Computed values

- monoclinic GaAl2N3 (Cc), N_{Ga} defect: HSE06 transition level ε(−/2−) measured from the VBM 3.98 eV, transition level ε(−/2−) measured down from the CBM 0.58 eV